With r2SCAN, we obtain for the Pt-Ir compound PtIr2 [P-3m1] a volume of the conventional unit cell (3 atoms) of 43.92 Å³.
Calculations on BiPtS [P213] with r2SCAN yield a conventional cell volume of 256.4 Å³ and a number of formula units Z of 4.
With r2SCAN+D3(BJ), we obtain for Sb6SeS5 [P1] a unit cell volume of 326.5 Å³ and a number of formula units Z of 1.
With SevenNet-0 (machine-learned potential), we obtain for SnSb7 (tin antimonide) [R3m] a unit cell volume (hexagonal axes) of 769.5 Å³ and a number of formula units Z of 3.
Calculations on Pd2SbI2 [R3m] with r2SCAN+rVV10 yield a cell volume (hexagonal axes, 15 atoms) of 394.3 Å³.
With LDA, we obtain for In3Al3N4Sb2 [P3m1] a unit cell volume (12 atoms) of 208.9 Å³ and a volume per atom of 17.41 Å³.
With r2SCAN, we obtain for Mn6CoB6 (manganese cobalt boride) [Cmmm] a unit cell volume of 225.4 Å³, a number of formula units Z of 2 and a volume per atom of 8.670 Å³.
With LDA, we obtain for B2NP [P-6m2] a unit-cell volume of 46.55 Å³ and a number of formula units Z of 1.